Computed values

With r2SCAN+rVV10, we obtain for Sc₂Se₃ in R-3c a volume of the conventional unit cell (hexagonal axes, 30 atoms) of 721.2 Å³.
Calculations on ZnGaSnSb₃ in I-42d with DFT-r2SCAN yield a unit cell volume of 1472 Å³, a number of atoms in the cell of 48 and a volume per atom of 30.66 Å³.
With DFT (LDA), we obtain for Sn₃S₂Se₄ in C2/m a cell volume (Z = 2) of 425.8 Å³ and a volume per atom of 23.65 Å³.
With optPBE-vdW, we obtain for InCuSe₂ in R-3m a cell volume V (hexagonal axes) of 333.6 Å³ and a number of formula units Z of 3.
With PET-OMAD-S (machine-learned potential), we obtain for LiPtIn₂ in Fm-3m a volume of the unit cell of 276.3 Å³ and a number of formula units Z of 4.
With PET-OMat-S (machine-learned potential), we obtain for Ga₃In₃N₄As₂ in Cm a cell volume V of 420.3 Å³ and a number of formula units Z of 2.
Calculations on Ti₂CP in P6₃/mmc with DFT-PBEsol yield a unit cell volume of 97.84 Å³, a number of atoms in the cell of 8 and a volume per atom of 12.23 Å³.
With sX-LDA, we obtain for LiYS₂ in P-3m1 a unit cell volume (Z = 1) of 78.32 Å³.
Calculations on LaTlInAsSe₄ in P2/m with PET-MAD-S 1.6 (machine-learned potential) yield a unit-cell volume (8 atoms) of 230.9 Å³.
With DFT-HSE06, we obtain for Cu2SiS3 in Imm2 a volume of the conventional unit cell of 213.7 Å³ and a number of atoms in the cell of 12.
With rev-vdW-DF2, we obtain for TaO₂I in Cmcm a cell volume V of 308.0 Å³ and a number of formula units Z of 4.
With GFN1-xTB (tight binding), we obtain for PtNi7Si8 in Cm (remark: doubtful: it relaxed to a cell whose proportions differ from the given one's by over 8%) a volume of the unit cell (Z = 2) of 455.9 Å³.
With r2SCAN+D3(BJ), we obtain for RbLiSe in P4/nmm a cell volume (Z = 2) of 155.2 Å³ and a volume per atom of 25.87 Å³.
Calculations on Ag5SbPON in P-1 with r2SCAN+rVV10 yield a volume of the conventional unit cell (72 atoms) of 1266 Å³.
Calculations on BaSb₂O₆ in P-31m with DFT-PBEsol yield a unit cell volume (9 atoms) of 141.7 Å³ and a volume per atom of 15.75 Å³.
Calculations on TaNb2CN2 in Cm with AM05 yield a unit cell volume of 130.1 Å³, a number of atoms in the cell of 12 and a volume per atom of 10.84 Å³.
Calculations on In₃Ga₂P₃As₂ in Cm with DFT-PBE yield a unit-cell volume of 505.6 Å³ and a number of formula units Z of 2.
With DFT-PBE, we obtain for YNi₅Sb in Pnma a cell volume (28 atoms) of 399.6 Å³.
Calculations on Hf2Ta2Si2O13 in C2 with DFT-PBE yield a unit cell volume of 554.4 Å³ and a number of atoms in the cell of 38.
With BEEF-vdW, we obtain for Pb₂ZnSnS₄ in Pmm2 a volume of the conventional unit cell of 205.4 Å³, a number of atoms in the cell of 8 and a volume per atom of 25.67 Å³.
Calculations on YAl₅N₆ in C2/m with DFT-r2SCAN yield a cell volume of 224.6 Å³, a number of atoms in the cell of 24 and a volume per atom of 9.358 Å³.
With DFT-r2SCAN, we obtain for Sn₃GeO₈ in Immm a unit cell volume of 274.6 Å³ and a number of formula units Z of 2.
Calculations on Fr₂AgYBr₂Cl₄ in I4/mmm with TM yield a volume of the unit cell of 637.4 Å³ and a number of atoms in the cell of 20.
With SevenNet-0 (machine-learned potential), we obtain for EuCa in P4/mmm (remark: not the ground state) a unit cell volume (Z = 1) of 86.29 Å³ and a volume per atom of 43.15 Å³.